First-principles data

1. tetragonal AlMo$_{2}$ (I4/mmm): DFT (r2SCAN) unit cell volume (6 atoms) 92.81 Å³